Calculated properties

Compound	Space group	Method	Remark	Result
SnZr3CGe3	P3m1	PET-OMAD-S (machine-learned potential)	-	cell volume 162.2 Å³; number of atoms in the cell 8
CuNi4O5	I4/m	r2SCAN+U	-	cell volume (Z = 8) 739.2 Å³
stannite Cu2HgSnSe4	-	SevenNet-l3i5 (machine-learned potential)	-	cell volume 408.9 Å³; number of atoms in the cell 16
Ti3GeO8	P-4m2	HSE06	-	cell volume (Z = 1) 133.3 Å³
TiV15	Pm-3m	PET-OMat-S (machine-learned potential)	-	cell volume 218.3 Å³; number of formula units Z 1
Cd2Be3S3Se2	R3m	Hartree-Fock	-	cell volume (hexagonal axes) 630.8 Å³; number of atoms in the cell 30
ZrTc4Ge2	P42/mnm	PBEsol	-	cell volume 217.6 Å³; number of atoms in the cell 14
Cr7Pt	I4/mmm	r2SCAN	doubtful	cell volume (16 atoms) 219.3 Å³
MoSn2S3Se3	R3	rev-vdW-DF2	-	cell volume (hexagonal axes) 639.0 Å³; number of atoms in the cell 27
SrMg2In2	I4/mmm	r2SCAN+rVV10	-	cell volume 277.5 Å³; number of atoms in the cell 10
Sc3BiSeO5	P21/m	r2SCAN	-	cell volume (Z = 2) 294.8 Å³
Sn2GeTe4	C2/m	optPBE-vdW	-	cell volume (Z = 2) 457.3 Å³
Ru3Sb2	P-3m1	PBEsol	-	cell volume (Z = 1) 87.63 Å³; volume per atom 17.53 Å³
SrMn2N4	I422	r2SCAN	-	cell volume 203.3 Å³; number of formula units Z 2
Ba2BiFeS5	Pnma	r2SCAN+rVV10	-	cell volume (Z = 4) 950.4 Å³
spinel Li2ZnCl4	-	r2SCAN	-	cell volume (56 atoms) 1098 Å³
Rb4Ge3B6O17	Cc	r2SCAN	-	cell volume (Z = 4) 1626 Å³
NbCu4	I4/m	r2SCAN+rVV10	-	cell volume 126.9 Å³; number of atoms in the cell 10
In4Al4As3PSb4	R3m	SevenNet-l3i5+D3(BJ) (machine-learned potential)	-	cell volume (hexagonal axes, 48 atoms) 1370 Å³
CsCeCl3	Pnma	r2SCAN+U	-	cell volume (20 atoms) 713.8 Å³; volume per atom 35.69 Å³
Nb2BAs	P63/mmc	r2SCAN+SOC	-	cell volume (Z = 2) 119.2 Å³
BeGeN2	P-4m2	r2SCAN	-	cell volume (4 atoms) 36.80 Å³; volume per atom 9.200 Å³
InGa2Al3N6	P3m1	PBEsol	-	cell volume 138.7 Å³; number of atoms in the cell 12
CaHfRu4Ge4	C2/m	PBE	-	cell volume 350.2 Å³; number of formula units Z 2; volume per atom 17.51 Å³
Zr8N3O2	C2/m	r2SCAN	-	cell volume (Z = 2) 385.6 Å³
Pr2InTe	R-3m	r2SCAN+rVV10	-	cell volume (hexagonal axes) 395.2 Å³; number of atoms in the cell 12; volume per atom 32.93 Å³
LaPtSiGe	Amm2	PET-MAD-S 1.6 (machine-learned potential)	-	cell volume (Z = 4) 326.9 Å³
Zr5AlSn3	P63/mcm	r2SCAN	-	cell volume 387.5 Å³; number of atoms in the cell 18
Hg4Se3Te	Cm	rev-vdW-DF2	-	cell volume 512.2 Å³; number of formula units Z 2
BaV13O18	P1	r2SCAN+U	-	cell volume (Z = 1) 345.0 Å³
Ba2Ge2Se5	Pnma	r2SCAN+rVV10	-	cell volume (Z = 4) 1058 Å³; volume per atom 29.40 Å³
FeB-type HfSi	Pnma	CHGNet 0.3.0 (machine-learned potential)	-	cell volume (Z = 4) 137.2 Å³; volume per atom 17.16 Å³